First-principles data

Compound & Space group & Case & Functional & Remark & Result \\
\hline
cubic Laves phase Co2Ti & - & point defect Ba(Ti), 1 in 8 & HSE06 & - & density of states within about 0.4 eV of the Fermi level 0.792 states/eV per atom \\
SrGeVO5 & C2/c & - & r2SCAN+U and HSE06 & has imaginary modes & electronic permittivity 4.34; refractive index 2.08; birefringence 0.322; reflectance below the gap 0.123; electronic polarisability 12.6 Å³ per formula unit; highest polar longitudinal frequency 867 cm-1 \\